Calculations on Hf3 Ir2 Ru1 in Cmmm, No. 65 with r2SCAN yield a cohesive energy per atom with spin-orbit coupling (SOC) of 7.07 eV/atom.
With r2SCAN, we obtain for F6 Ir1 K1 Rb2 in Fm$\bar{3}$m, No. 225 a cohesive energy per atom with spin-orbit coupling (SOC) of 3.93 eV/atom.
Calculations on Al2 Co2 Fe2 Hf1 Ti1 in P$\bar{4}$m2, No. 115 with r2SCAN yield a cohesive energy per atom with spin-orbit coupling (SOC) of 4.95 eV/atom.
Calculations on H6 Ir1 Li1 Mg1 in P$\bar{4}$3m, No. 215 with r2SCAN yield a cohesive energy per atom with spin-orbit coupling (SOC) of 3.11 eV/atom.